| Crystal | Symmetry | Method | Result |
|---|---|---|---|
| Sb2OS2 | C2/m, #12 | r2SCAN+rVV10 | conduction-band effective mass at 2° from the a axis 0.18 m_e; electron effective mass me* along the b direction 1.9 m_e; me* at 2° from the ab-plane normal 9.3 m_e |
| NpCsGeI6 | C2, #5 | r2SCAN+rVV10 | electron effective mass me* along the a direction 32 m_e |